Calculated properties

| Formula | Space group | System | Functional | Result |
|---|---|---|---|---|
| MgMn$_{6}$Sn$_{6}$ | P6/mmm | double counting: fixed, kelvin: 600 | r2SCAN+DMFT at 600 K with a fixed double counting, paramagnetic | energy gap from paramagnetic DMFT 0.0 eV; largest screened local moment along one axis from paramagnetic DMFT 2.96 Bohr magnetons; largest unscreened (instantaneous) local moment along one axis within DMFT 3.26 Bohr magnetons |
| Ti$_{5}$Mn$_{4}$ | R$\bar{3}$ | double counting: fixed, bands: pbesol, kelvin: 600 | PBEsol+DMFT at 600 K with a fixed double counting, paramagnetic | energy gap from paramagnetic DMFT 0.0 eV; DFT+DMFT mass enhancement factor 1.50; Sommerfeld coefficient γ per formula unit from DMFT 48.1 mJ/(mol K²); largest screened local moment along one axis from paramagnetic DMFT 0.80 Bohr magnetons; largest unscreened (instantaneous) local moment along one axis within DMFT 2.15 Bohr magnetons |
| Mn$_{2}$GaGe | I4mm | - | PBEsol+DMFT at 600 K with a fixed double counting, paramagnetic | energy gap from paramagnetic DMFT 0.0 eV; largest unscreened (instantaneous) local moment along one axis within DMFT 3.26 Bohr magnetons; largest screened local moment along one axis from paramagnetic DMFT 2.90 Bohr magnetons |
| MgCrVO4 | Imma | double counting: following, kelvin: 600 | r2SCAN+DMFT at 600 K, paramagnetic | energy gap from paramagnetic DMFT 1.2 eV; largest screened local moment along one axis from paramagnetic DMFT 2.89 Bohr magnetons; largest unscreened (instantaneous) local moment along one axis within DMFT 3.01 Bohr magnetons |
| Co$_{2}$PdZn$_{2}$ | P4$_{1}$2$_{1}$2 | - | r2SCAN+DMFT at 600 K with a fixed double counting, paramagnetic | energy gap from paramagnetic DMFT 0.0 eV; largest unscreened (instantaneous) local moment along one axis within DMFT 1.46 Bohr magnetons; largest screened local moment along one axis from paramagnetic DMFT 0.56 Bohr magnetons |
| linnaeite (tricobalt tetrasulfide) | - | double counting: fixed, bands: r2scan, kelvin: 600 | r2SCAN+DMFT at 600 K with a fixed double counting, paramagnetic | energy gap from paramagnetic DMFT 0.0 eV; largest screened local moment along one axis from paramagnetic DMFT 1.26 Bohr magnetons; largest unscreened (instantaneous) local moment along one axis within DMFT 1.78 Bohr magnetons |
| Fe$_{8}$N | I4/mmm | double counting: fixed, kelvin: 600 | r2SCAN+DMFT at 600 K with a fixed double counting, paramagnetic | energy gap from paramagnetic DMFT 0.0 eV; largest screened local moment along one axis from paramagnetic DMFT 2.36 Bohr magnetons; largest unscreened (instantaneous) local moment along one axis within DMFT 2.66 Bohr magnetons |
| Hf$_{2}$Fe$_{2}$BeSiH$_{2}$ | C2/m | double counting: fixed, bands: r2scan, kelvin: 600 | r2SCAN+DMFT at 600 K with a fixed double counting, paramagnetic | energy gap from paramagnetic DMFT 0.0 eV |
| La2TiN3 | Immm | - | PBEsol+DMFT at 600 K with a fixed double counting, paramagnetic | energy gap from paramagnetic DMFT 0.0 eV; DFT+DMFT mass enhancement factor 1.14; Sommerfeld coefficient γ per formula unit from DMFT 2.2 mJ/(mol K²); largest unscreened (instantaneous) local moment along one axis within DMFT 1.42 Bohr magnetons; largest screened local moment along one axis from paramagnetic DMFT 0.11 Bohr magnetons |
| Ti$_{11}$MnO$_{4}$ | P6$_{3}$/mmc | double counting: fixed, bands: r2scan, kelvin: 600 | r2SCAN+DMFT at 600 K with a fixed double counting, paramagnetic | energy gap from paramagnetic DMFT 0.0 eV; DMFT persistent local moment 2.05 Bohr magnetons; DMFT instantaneous local magnetic moment 2.79 Bohr magnetons |
| YMnCoSi$_{2}$ | I$\bar{4}$m2 | double counting: fixed, kelvin: 600 | r2SCAN+DMFT at 600 K with a fixed double counting, paramagnetic | energy gap from paramagnetic DMFT 0.0 eV; largest unscreened (instantaneous) local moment along one axis within DMFT 2.61 Bohr magnetons |
| Fe$_{2}$Co$_{3}$Al | Cmmm | - | r2SCAN+DMFT at 600 K with a fixed double counting, paramagnetic | energy gap from paramagnetic DMFT 0.0 eV; largest unscreened (instantaneous) local moment along one axis within DMFT 2.68 Bohr magnetons; largest screened local moment along one axis from paramagnetic DMFT 2.42 Bohr magnetons |
| Co3Ni | Fm-3m | double counting: fixed, bands: r2scan, kelvin: 600 | r2SCAN+DMFT at 600 K with a fixed double counting, paramagnetic | energy gap from paramagnetic DMFT 0.0 eV |
| VMo2S4 | C2/m | double counting: fixed, kelvin: 600 | PBEsol+DMFT at 600 K with a fixed double counting, paramagnetic | energy gap from paramagnetic DMFT 0.0 eV; DMFT persistent local moment 2.60 Bohr magnetons; DMFT instantaneous local magnetic moment 2.87 Bohr magnetons |
| Ti$_{2}$CN | R$\bar{3}$m | - | r2SCAN+DMFT at 600 K with a fixed double counting, paramagnetic | energy gap from paramagnetic DMFT 0.0 eV; DFT+DMFT mass enhancement factor 1.10; Sommerfeld coefficient γ per formula unit from DMFT 3.4 mJ/(mol K²); largest unscreened (instantaneous) local moment along one axis within DMFT 1.46 Bohr magnetons; largest screened local moment along one axis from paramagnetic DMFT 0.10 Bohr magnetons |
| La4NiRh3 | Pmm2 | - | r2SCAN+DMFT at 600 K with a fixed double counting, paramagnetic | energy gap from paramagnetic DMFT 0.0 eV; DFT+DMFT mass enhancement factor 1.05; largest unscreened (instantaneous) local moment along one axis within DMFT 1.14 Bohr magnetons; largest screened local moment along one axis from paramagnetic DMFT 0.03 Bohr magnetons |
| YMgCo$_{4}$ | F$\bar{4}$3m | double counting: fixed, bands: r2scan, kelvin: 600 | r2SCAN+DMFT at 600 K with a fixed double counting, paramagnetic | energy gap from paramagnetic DMFT 0.0 eV; largest screened local moment along one axis from paramagnetic DMFT 0.43 Bohr magnetons; largest unscreened (instantaneous) local moment along one axis within DMFT 1.46 Bohr magnetons |
| Y$_{4}$CoTe | Pnma | - | r2SCAN+DMFT at 600 K with a fixed double counting, paramagnetic | energy gap from paramagnetic DMFT 0.0 eV; DFT+DMFT mass enhancement factor 1.05; Sommerfeld coefficient γ per formula unit from DMFT 13.4 mJ/(mol K²); largest unscreened (instantaneous) local moment along one axis within DMFT 1.42 Bohr magnetons; largest screened local moment along one axis from paramagnetic DMFT 0.10 Bohr magnetons |
| VCoAl$_{2}$ | P4/mmm | double counting: fixed, bands: pbesol, kelvin: 600 | PBEsol+DMFT at 600 K with a fixed double counting, paramagnetic | energy gap from paramagnetic DMFT 0.0 eV; DFT+DMFT mass enhancement factor 1.39; Sommerfeld coefficient γ per formula unit from DMFT 6.9 mJ/(mol K²); largest screened local moment along one axis from paramagnetic DMFT 0.27 Bohr magnetons; largest unscreened (instantaneous) local moment along one axis within DMFT 1.88 Bohr magnetons |
| TiMnGe | P$\bar{6}$2m | double counting: fixed, kelvin: 600 | PBEsol+DMFT at 600 K with a fixed double counting, paramagnetic | energy gap from paramagnetic DMFT 0.0 eV; DFT+DMFT mass enhancement factor 1.40; Sommerfeld coefficient γ per formula unit from DMFT 3.6 mJ/(mol K²); largest screened local moment along one axis from paramagnetic DMFT 0.40 Bohr magnetons; largest unscreened (instantaneous) local moment along one axis within DMFT 1.99 Bohr magnetons |
| Ni$_{3}$Si$_{2}$ | Cmcm | double counting: fixed, bands: r2scan, kelvin: 600 | r2SCAN+DMFT at 600 K with a fixed double counting, paramagnetic | energy gap from paramagnetic DMFT 0.0 eV; DFT+DMFT mass enhancement factor 1.17 |
| MgCoGa | Cmcm | double counting: fixed, bands: pbesol, kelvin: 600 | PBEsol+DMFT at 600 K with a fixed double counting, paramagnetic | energy gap from paramagnetic DMFT 0.0 eV; DFT+DMFT mass enhancement factor 1.96; Sommerfeld coefficient γ per formula unit from DMFT 21.8 mJ/(mol K²); largest screened local moment along one axis from paramagnetic DMFT 0.55 Bohr magnetons; largest unscreened (instantaneous) local moment along one axis within DMFT 1.45 Bohr magnetons |
| Nb2Fe | Cmmm | double counting: fixed, bands: r2scan, kelvin: 600 | r2SCAN+DMFT at 600 K with a fixed double counting, paramagnetic | energy gap from paramagnetic DMFT 0.0 eV; largest screened local moment along one axis from paramagnetic DMFT 0.95 Bohr magnetons; largest unscreened (instantaneous) local moment along one axis within DMFT 2.00 Bohr magnetons |
| Al$_{2}$TiN$_{3}$ | P$\bar{3}$m1 | double counting: following, bands: pbesol, kelvin: 600 | PBEsol+DMFT at 600 K, paramagnetic | energy gap from paramagnetic DMFT 0.0 eV; DFT+DMFT mass enhancement factor 1.25; Sommerfeld coefficient γ per formula unit from DMFT 3.4 mJ/(mol K²); DMFT persistent local moment 0.15 Bohr magnetons; DMFT instantaneous local magnetic moment 1.438 Bohr magnetons |